Calculated properties

cubic intermetallic MgPdAuGa in No. 216 / r2SCAN / unit-cell volume (Z = 4): 253.0 Å³ / volume per atom: 15.81 Å³